Task: estimate the MACE-MPA-0 (machine-learned potential) result for Fe₄Co₄CN (space group No. 123).
Answer: cell volume 104.4 Å³ and number of atoms in the cell 10

Task: estimate the LAK result for KMnBi (space group P4/nmm).
Answer: cell volume 198.0 Å³, number of atoms in the cell 6 and volume per atom 32.99 Å³

Q: What does r²SCAN give for Ag₃InHfO₅ (space group No. 12)?
A: The cell volume (40 atoms) is 597.6 Å³.

Task: estimate the GGA-PBEsol result for MgNbZnNi (space group No. 216).
Answer: cell volume 234.4 Å³ and number of formula units Z 4

Q: What does r²SCAN give for BaAuSi (space group Pmmm)?
A: The cell volume is 164.3 Å³ and the number of formula units Z is 2.

Q: What does r2SCAN+rVV10 give for CsYGeS₃ (space group No. 11)?
A: The cell volume is 351.0 Å³, the number of formula units Z is 2 and the volume per atom is 29.25 Å³.

Task: estimate the BEEF-vdW result for HfAu₄ (space group No. 87).
Answer: cell volume 186.2 Å³, number of atoms in the cell 10 and volume per atom 18.62 Å³

Task: estimate the GGA-PBE result for DyPt₂Sb (space group No. 194).
Answer: cell volume 165.4 Å³ and number of formula units Z 2

Task: estimate the PET-MAD-S 1.6 (machine-learned potential) result for Ba₂PtI (space group No. 11).
Answer: cell volume (Z = 2) 293.4 Å³

Task: estimate the PET-MAD-S 1.6+D3(BJ) (machine-learned potential) result for PtPdSe₂S₂ (space group No. 14).
Answer: cell volume (Z = 2) 250.7 Å³ and volume per atom 20.89 Å³

Q: What does GGA-PBE give for AgO₂ (space group No. 205)?
A: The cell volume is 156.0 Å³ and the number of formula units Z is 4.

Task: estimate the GGA-PBE result for BaHg (space group No. 221).
Answer: cell volume (Z = 1) 74.32 Å³ and volume per atom 37.16 Å³

Task: estimate the PET-OMat-S (machine-learned potential) result for orthorhombic copper germanium selenide (space group No. 44).
Answer: cell volume 267.8 Å³ and number of formula units Z 2

Q: What does r2SCAN+U give for Ni₁₆HfSi₁₅O₄₈ (space group No. 1)?
A: The cell volume is 838.4 Å³, the number of atoms in the cell is 80 and the volume per atom is 10.48 Å³.

Task: estimate the r2SCAN+rVV10 result for ZnSi₂Bi₂ (space group No. 1).
Answer: cell volume 2012 Å³ and number of formula units Z 16

Q: What does r²SCAN give for Sc₂Ru₂Si₂C (space group No. 12)?
A: The cell volume (Z = 2) is 212.7 Å³ and the volume per atom is 15.19 Å³.